We ran PBEsol+DMFT on InAg2PdCo (space group No. 156) (+2.4% biaxial strain in the (0001) plane) and found that its maximum long-time d-shell magnetic moment in the paramagnetic phase is 1.909 Bohr magnetons and its instantaneous d-shell moment (maximum over sites) is 1.978 Bohr magnetons.

We ran r2SCAN+rVV10 on NaC3H2O3N3·H2O (space group No. 2) and found that its number of electrons in occupied 1s states per H atom is 0.4 and its occupied H 1s band center relative to the valence band maximum is -6.87 eV.

We ran r²SCAN on Ru3MoP2 (space group No. 26) and found that its ε2^inter(3 eV) is 20 and its ε2^inter(5 eV) is 13.

When Cr_Ga in Ga8SbAs7 (space group No. 216) (site 16e at 0.13 0.13 0.13) is calculated with HSE06, the trap level Et − Ev (0/−) is 0.68 eV and the trap depth Ec − Et (0/−) is 0.23 eV.

When Pd9Rh3Ta4 (space group No. 187) is calculated with r²SCAN, the main component Vzz of the EFG tensor at Rh is -3.26 ×10²¹ V/m² and the asymmetry parameter η of the Rh EFG tensor is 0.97.

We ran HSE06 + spin-orbit coupling on hole carriers in orthorhombic CeSrO3 and found that its S (600 K, doping 1e+18 cm⁻³) is 788 μV K⁻¹, its S (600 K, doping 1e+19 cm⁻³) is 589 μV K⁻¹, its S (600 K, doping 1e+20 cm⁻³) is 392 μV K⁻¹ and its S (600 K, doping 1e+21 cm⁻³) is 202 μV K⁻¹.

When SnPbI4 (space group No. 12) is calculated with r2SCAN+rVV10, the conduction-band mass along the layers is 0.27 m_0, the density of states effective mass for electrons is 0.43 m_0, the electron effective density of states (Nc) at 300 K is 7.1e+18 cm^-3, the ΔE to next CB is 0.50 eV, the effective mass (holes) is 1.2 m_0 and the in-plane effective mass of holes is 1.4 m_0.

We ran r2SCAN+U+rVV10 on SnCo2TlCl8 (space group No. 148) and found that its size of the spin moment per cobalt atom with spin-orbit interaction included is 2.52 Bohr magnetons and its size of the spin moment per tin atom with spin-orbit interaction included is 0.23 Bohr magnetons.

When CaNiPd3O8 (space group R-3m) (at 300 K) is calculated with r2SCAN+U, the κL is 19 W m-1 K-1, the isotopically pure lattice thermal conductivity is 20 W m-1 K-1, the κ_lat (grain size 100 nm) is 10 W m-1 K-1, the lattice thermal diffusivity is 8.5 mm²/s, the constant-volume heat capacity is 2.28 MJ/(m³ K) and the heat-capacity-weighted mean anharmonic linewidth relative to frequency (%) is 0.95.

We ran r²SCAN on Zn3Ir2Sr3 (space group No. 63) and found that its unscreened free-electron (Drude) plasma energy is 2.73 eV, its lowest principal unscreened plasma frequency is 2.06 eV, its lowest plasmon energy is 6.42 eV, its −ε1/ε2 at 633 nm is 0.07, its total solar absorptance of an opaque surface is 46 % and its visible light transmission (VLT) through a 10 nm film is 28 %.

When C13H10ClNO (space group No. 2) is calculated with r2SCAN+rVV10, the number of electrons in occupied 2p states per N atom is 3.7, the occupied N 2p band center relative to the valence band maximum is -5.99 eV, the number of electrons in occupied 3p states per Cl atom is 5.1 and the occupied Cl 3p band center relative to the valence band maximum is -3.22 eV.

When SrCa6O17P4 (space group No. 166) is calculated with r²SCAN, the G-modulus is 47.5 GPa, the Young's modulus is 123 GPa, the Poisson's ratio is 0.29, the calculated density is 3.36 g/cm3, the bulk modulus under hydrostatic loading is 99.4 GPa and the elastic anisotropy (universal index) is 0.75.